crystal & space group & system & functional & result \\
\hline
Ta2ReAu3 & P4/mmm & - & r2SCAN meta-GGA & net magnetic moment 0.00 μB per atom \\
orthorhombic Au$_{3}$NbTe$_{2}$Se$_{2}$ & Cmm2, #35 & - & r²SCAN+rVV10 & shear modulus 18.4 GPa; Young's modulus 47.0 GPa; Poisson ratio 0.28; density 8.02 g/cm³; hydrostatic bulk modulus 35.5 GPa; universal anisotropy index 0.28 \\
ScAlN2 & Pmc21 & +1.5% uniaxial strain along [010] & DD-r²SCANH & computed band gap 3.03 eV \\
Mg7Pd2Zn2 & C2/m & - & r2SCAN meta-GGA & elastic constant (C46) 4.4 GPa \\
ZrTeO5 & C2/c & - & r2SCAN meta-GGA & nearest neighbours (Te–O) 1.86 Å; nearest neighbours (Zr–O) 2.00 Å \\
monoclinic V$_{3}$NiAl & P2$_{1}$/m, #11 & - & r2SCAN meta-GGA & states at the Fermi level 0.49 per eV per atom \\
anorpiment (As2S3) & P-1 & Cl on S's site, site 2i at 0.31 0.78 0.62 & r²SCAN+rVV10 with HSE06 band edges & unpaired electrons (charge +1) 0.00; unpaired electrons (charge 0) 1; unpaired electrons (charge -1) 0.00 \\
tetragonal MgAg$_{8}$ & I4/mmm, #139 & - & r2SCAN meta-GGA & field gradient Vzz (Mg) -0.11 ×10²¹ V/m²; field gradient's asymmetry (Mg) 0.00; quadrupole coupling size (Mg) 0.547 MHz; highest NQR line (Mg) 0.164 MHz \\